BaHf2N4Sr in P21/m, monoclinic by DFT (r2SCAN) -> total spin moment 0.00 μB per formula unit